r2SCAN meta-GGA run on YMg₂Au₈ (C2/m) finished: color coordinate L* = 87, color coordinate a* = -2, b* value = 8, C*_ab = 8
r2SCAN meta-GGA run on Y₃Rh₂PtZn₃ (P6̄2m) finished: color coordinate L* = 79, color coordinate a* = 1, b* value = 2, C*_ab = 2
r2SCAN meta-GGA run on BaCa₂LaPd (P4/mmm) finished: color coordinate L* = 80, color coordinate a* = -1, b* value = 6, C*_ab = 6
r2SCAN meta-GGA run on Ag₃ZnGaAl (P2₁/m) finished: color coordinate L* = 91, color coordinate a* = 0.00, b* value = 3, C*_ab = 3
r2SCAN meta-GGA run on Ta₅SnB₂ (I4/mcm) finished: color coordinate L* = 76, color coordinate a* = 1, b* value = 5, C*_ab = 5
r2SCAN meta-GGA run on ZnGa3 (P4/mmm) finished: color coordinate L* = 95, color coordinate a* = 0.00, b* value = -1, C*_ab = 1
r²SCAN+rVV10 run on SrGaBi₂ (P4/nmm) finished: color coordinate L* = 79, color coordinate a* = -1, b* value = -3, C*_ab = 3
r2SCAN meta-GGA run on HfMo₇ (Im3̄m) finished: color coordinate L* = 83, color coordinate a* = 0.00, b* value = 2, C*_ab = 2
r2SCAN meta-GGA run on ZrPdAs (Pmmn) finished: color coordinate L* = 74, color coordinate a* = 0.00, b* value = 1, C*_ab = 1
r²SCAN+rVV10 run on SbAs2 (C2/m) finished: color coordinate L* = 80, color coordinate a* = 1, b* value = -2, C*_ab = 3
r2SCAN meta-GGA run on LaTiNbIr₂ (I4̄m2) finished: color coordinate L* = 77, color coordinate a* = -2, b* value = 10, C*_ab = 10
r2SCAN meta-GGA run on La₂Ir₃PdAs₄ (P4̄m2) finished: color coordinate L* = 68, color coordinate a* = 4, b* value = -1, C*_ab = 4
r2SCAN meta-GGA run on Hf₁₀AuSn₇ (P3̄1m) finished: color coordinate L* = 74, color coordinate a* = 1, b* value = 1, C*_ab = 2
r2SCAN meta-GGA run on Y₂RhSb (P2₁/m) finished: color coordinate L* = 74, color coordinate a* = 2, b* value = 0.00, C*_ab = 2
r2SCAN meta-GGA run on Zr4TiRu5 (P4/mmm) finished: color coordinate L* = 78, color coordinate a* = 1, b* value = 0.00, C*_ab = 1
r2SCAN meta-GGA run on Zr₄Ga₃Al (Pmm2) finished: color coordinate L* = 70, color coordinate a* = 4, b* value = -2, C*_ab = 4
r2SCAN meta-GGA run on Ti₂WPd (P4/mmm) finished: color coordinate L* = 85, color coordinate a* = -3, b* value = 6, C*_ab = 7
r2SCAN meta-GGA run on HoSnGe (Cmcm) finished: color coordinate L* = 77, color coordinate a* = 3, b* value = 2, C*_ab = 4
r2SCAN meta-GGA run on UCuGa (P6₃/mmc) finished: color coordinate L* = 79, color coordinate a* = -1, b* value = 0.00, C*_ab = 1
r2SCAN meta-GGA run on HfIrAuZn (I4̄m2) finished: color coordinate L* = 79, color coordinate a* = -3, b* value = 3, C*_ab = 5
r2SCAN meta-GGA run on Sr2CaMg6 (P6/mmm) finished: color coordinate L* = 85, color coordinate a* = 3, b* value = 2, C*_ab = 4
r2SCAN meta-GGA run on Sr₂Pd₄Ge₃Si (P4̄m2) finished: color coordinate L* = 85, color coordinate a* = -1, b* value = 15, C*_ab = 15
r2SCAN meta-GGA run on ZrTiRu (P4/nmm) finished: color coordinate L* = 79, color coordinate a* = -1, b* value = 0.00, C*_ab = 1
r2SCAN meta-GGA run on Mn₅Ge (Cmmm) finished: color coordinate L* = 76, color coordinate a* = -2, b* value = 2, C*_ab = 3
r2SCAN meta-GGA run on Ba2PtGa (P21/m) finished: color coordinate L* = 77, color coordinate a* = -6, b* value = 12, C*_ab = 14
r2SCAN meta-GGA run on HfIrCu₄ (F4̄3m) finished: color coordinate L* = 76, color coordinate a* = -2, b* value = -3, C*_ab = 4
r2SCAN meta-GGA run on Y₆AgS₅ (C2/m) finished: color coordinate L* = 83, color coordinate a* = -1, b* value = 16, C*_ab = 16
r²SCAN+rVV10 run on Rb3PtP2 (C2/c) finished: color coordinate L* = 58, color coordinate a* = 1, b* value = -1, C*_ab = 1
r2SCAN meta-GGA run on RuPt2 (Immm) finished: color coordinate L* = 89, color coordinate a* = 0.00, b* value = 0.00, C*_ab = 1
r2SCAN meta-GGA run on UNbB₄ (P6/mmm) finished: color coordinate L* = 80, color coordinate a* = 0.00, b* value = 3, C*_ab = 3
r2SCAN meta-GGA run on Ir6In5B2 (P-62m) finished: color coordinate L* = 74, color coordinate a* = -2, b* value = 4, C*_ab = 5
r²SCAN+rVV10 run on Ta₂PtTe₆ (C2/m) finished: color coordinate L* = 69, color coordinate a* = 1, b* value = 1, C*_ab = 2